Computed values

According to r2SCAN, PbHg6Al8Te20 (No. 82) has a unit cell volume (70 atoms) of 2355 Å³.
At the PBEsol level, CrCu3Al2 (Cmmm) shows a unit cell volume of 154.3 Å³ and a number of atoms in the cell of 12.
According to r2SCAN+rVV10, CsAuSnS3 (No. 12) has a unit cell volume (24 atoms) of 725.0 Å³.
According to BLYP, Sr2ZnO2Cl2 (No. 139) has a unit cell volume of 277.3 Å³ and a number of formula units Z of 2.